Simulation summary

Formula & Space group & System & Method & Result \\
\hline
Ni3 S4 Si1 & #5 & - & r2SCAN & net magnetic moment μ 0.00 μ_B/atom \\
Be1 Cd4 Te5 & #82 & - & r2SCAN+rVV10 & enthalpy of formation -0.49 eV/atom \\
Sc1 Te2 & #12 & - & r2SCAN+rVV10 & number of electrons in occupied 3d states per Sc atom 1.8; occupied Sc 3d band center relative to the Fermi level -2.19 eV; number of electrons in occupied 5s states per Te atom 1.8; occupied Te 5s band center relative to the Fermi level -11.35 eV; number of electrons in occupied 5p states per Te atom 4.4; occupied Te 5p band center relative to the Fermi level -3.00 eV \\
O6 Rb4 S1 Se1 & #156 & - & PBEsol & average high-frequency dielectric constant 2.646; directionally averaged long-wavelength refractive index 1.627; signed birefringence (n_ε − n_ω) -0.042 \\
Br4 Na2 V1 & #65 & - & r2SCAN+SOC & magnetic anisotropy energy density 0.015 MJ/m³; E_MCA 0.018 meV per magnetic atom; spin magnetisation 0.18 T \\
Cu1 Ta2 W2 & #12 & - & PBEsol & enthalpy of formation 0.18 eV/atom \\
Ir1 Nb1 & #51 & vanadium on the Nb site (site 2 of 2), 1 of 12 replaced & HSE06 & DOS near E_F (about ±0.4 eV) 0.658 states/eV per atom \\
inverse spinel Zn2SnO4 & Imma & - & AMSET (on r2SCAN's bands) & electron mobility in the photodiode 240.0 cm²/Vs; hole drift mobility in the photodiode 8.6 cm²/Vs \\